Computed values

Crystal	Space group	Method	Result
W$_{2}$Mo$_{2}$S$_{2}$Te$_{5}$Se	Cm	HSE06+D3	conventional cell volume 553.2 Å³; number of atoms in the cell 24; volume per atom 23.05 Å³
NbMo	Pm-3m	DFT (LDA)	conventional cell volume (Z = 1) 32.00 Å³; volume per atom 16.00 Å³
Zn$_{2}$PH	P$\bar{6}$m2	r2SCAN+D3(BJ)	conventional cell volume 62.83 Å³; number of atoms in the cell 4
HgZnSiS4	I-4	PET-OMAD-S (machine-learned potential)	conventional cell volume 308.0 Å³; number of formula units Z 2
Cu4Al3	C2/m	DFT-PBEsol	conventional cell volume (14 atoms) 178.6 Å³
ilmenite NiTiO3	R-3	DFT-r2SCAN	conventional cell volume (hexagonal axes) 300.1 Å³; number of formula units Z 6
Ba$_{4}$Ta$_{2}$O$_{9}$	P$\bar{3}$c1	DFT-r2SCAN	conventional cell volume 518.7 Å³; number of formula units Z 2; volume per atom 17.29 Å³
In$_{8}$Al$_{2}$As$_{8}$BiSb	Pm	r2SCAN-L	conventional cell volume 584.0 Å³; number of formula units Z 1; volume per atom 29.20 Å³
Ba$_{5}$Ge$_{2}$Br$_{2}$	Cmce	r2SCAN+rVV10	conventional cell volume (36 atoms) 1406 Å³
B2 MgPd	-	DFT-r2SCAN	conventional cell volume 31.32 Å³; number of atoms in the cell 2
Ge$_{5}$Si	P3m1	MACE-MPA-0 (machine-learned potential)	conventional cell volume (6 atoms) 136.7 Å³
TiNbC$_{2}$	P4/mmm	PET-OMAD-S (machine-learned potential)	conventional cell volume 41.96 Å³; number of atoms in the cell 4
Sr$_{2}$HfZrO$_{6}$	Pm	DFT-r2SCAN	conventional cell volume 185.6 Å³; number of atoms in the cell 10
Ta$_{3}$WC$_{4}$	I4/mmm	DFT-r2SCAN	conventional cell volume (16 atoms) 174.7 Å³
Pb$_{2}$CdSSe$_{2}$	Imm2	DFT-PBEsol	conventional cell volume (12 atoms) 304.9 Å³
BaCuScTe$_{3}$	Cmcm	r2SCAN+rVV10	conventional cell volume 695.5 Å³; number of atoms in the cell 24
Tl$_{2}$HfTe$_{3}$	P2$_{1}$/m	DFT-HSE06	conventional cell volume 415.0 Å³; number of atoms in the cell 12; volume per atom 34.58 Å³
BaCuP	P6$_{3}$/mmc	r2SCAN+rVV10	conventional cell volume 137.9 Å³; number of atoms in the cell 6
Y3GeTe2	C2/m	mBEEF	conventional cell volume (Z = 2) 339.8 Å³
Sb$_{4}$Si$_{3}$O$_{12}$	I$\bar{4}$3d	DFT-r2SCAN	conventional cell volume (Z = 4) 1100 Å³; volume per atom 14.47 Å³
Ga$_{13}$C$_{2}$	R$\bar{3}$m	DFT-r2SCAN	conventional cell volume (hexagonal axes, 45 atoms) 874.0 Å³
LaSc$_{3}$N$_{4}$	P$\bar{4}$3m	r2SCAN+rVV10	conventional cell volume (Z = 1) 128.7 Å³
Fe$_{3}$Pd$_{2}$	I4/mmm	EAM (force field)	conventional cell volume (10 atoms) 127.5 Å³
CsAu	Pm-3m	DFT-PBEsol	conventional cell volume (2 atoms) 71.51 Å³